Calculated properties

| Crystal | Space group | Functional | Lightness (L*) | Redness (a*) | Color parameter b* | C* |
|---|---|---|---|---|---|---|
| orthorhombic InIr$_{2}$Y$_{6}$ | Immm | DFT-r2SCAN | 78 | -3 | 6 | 7 |
| Ba2SbO2Se2 | I4/mmm | DFT-r2SCAN | 53 | 5 | -6 | 8 |
| tetragonal C$_{2}$FeLaMn | I-4m2 | DFT-r2SCAN | 75 | 3 | 7 | 8 |
| cubic Mg$_{2}$Sr | Fd-3m | DFT-r2SCAN | 90 | -3 | 22 | 22 |
| tetragonal AgCu$_{3}$ | P4/nmm | DFT-r2SCAN | 87 | 2 | 6 | 7 |
| La2MnCuAs2O2 | P-4m2 | DFT-r2SCAN | 63 | 2 | -4 | 4 |
| tetragonal BLa$_{2}$Pd$_{4}$Rh$_{2}$ | P4/mmm | DFT-r2SCAN | 79 | -3 | 6 | 6 |
| Sr2MgIn | P4/mmm | DFT-r2SCAN | 84 | -5 | 1 | 5 |